DFT results

| compound | symmetry | functional | plasma frequency along the a axis [eV] | ħω_p,c [eV] |
|---|---|---|---|---|
| La₂NiGa₁₀ | I4/mmm | r2SCAN meta-GGA | 3.9 | 2.0 |